Calculated properties

- Ti2Co2In (Cmmm, #65): DFT (r2SCAN) convex hull distance ΔE_hull 118 meV per atom, crystal binding energy relative to isolated atoms 4.48 eV atom⁻¹, DOS at the Fermi level 0.57 per eV per atom, unenhanced Sommerfeld coefficient γ 6.75 mJ/(mol K²), volumetric mass density 7.05 g cm⁻³
- Y2PdPt4Si3 (P-4m2, #115): DFT (r2SCAN) convex hull distance ΔE_hull 90 meV per atom, crystal binding energy relative to isolated atoms 5.96 eV atom⁻¹, DOS at the Fermi level 0.50 per eV per atom, unenhanced Sommerfeld coefficient γ 11.8 mJ/(mol K²), volumetric mass density 10.84 g cm⁻³, SOC-corrected formation energy -1.033 eV atom⁻¹
- Sc2Ir5SnSi2 (P4/mbm): DFT (r2SCAN) convex hull distance ΔE_hull 23 meV per atom, crystal binding energy relative to isolated atoms 6.52 eV atom⁻¹, DOS at the Fermi level 0.26 per eV per atom, unenhanced Sommerfeld coefficient γ 6.1 mJ/(mol K²), volumetric mass density 12.94 g cm⁻³, SOC-corrected formation energy -0.869 eV atom⁻¹
- NbCo3In2 (P4/mmm): DFT (r2SCAN) convex hull distance ΔE_hull 116 meV per atom, crystal binding energy relative to isolated atoms 4.21 eV atom⁻¹, DOS at the Fermi level 0.46 per eV per atom, unenhanced Sommerfeld coefficient γ 6.48 mJ/(mol K²), volumetric mass density 9.13 g cm⁻³
- La2YAg (I4/mmm, #139): DFT (r2SCAN) convex hull distance ΔE_hull 42 meV per atom, crystal binding energy relative to isolated atoms 3.83 eV atom⁻¹, DOS at the Fermi level 1.12 per eV per atom, unenhanced Sommerfeld coefficient γ 10.60 mJ/(mol K²), volumetric mass density 6.39 g cm⁻³
- Mg2CuAgAs2 (Pm, #6): DFT (r2SCAN) convex hull distance ΔE_hull 128 meV per atom, crystal binding energy relative to isolated atoms 2.97 eV atom⁻¹, DOS at the Fermi level 0.03 per eV per atom, unenhanced Sommerfeld coefficient γ 0.42 mJ/(mol K²), volumetric mass density 5.54 g cm⁻³
- Na3Pt4Ge4 (I-43m, #217): DFT (r2SCAN) convex hull distance ΔE_hull 0.0 meV per atom, crystal binding energy relative to isolated atoms 4.31 eV atom⁻¹, DOS at the Fermi level 0.26 per eV per atom, unenhanced Sommerfeld coefficient γ 6.8 mJ/(mol K²), volumetric mass density 8.51 g cm⁻³, SOC-corrected formation energy -0.522 eV atom⁻¹
- CaHfSe3 (P63/mmc, #194): r2SCAN+rVV10 convex hull distance ΔE_hull 359 meV per atom, crystal binding energy relative to isolated atoms 4.90 eV atom⁻¹, DOS at the Fermi level 0.05 per eV per atom, unenhanced Sommerfeld coefficient γ 0.55 mJ/(mol K²), volumetric mass density 5.76 g cm⁻³, SOC-corrected formation energy -1.503 eV atom⁻¹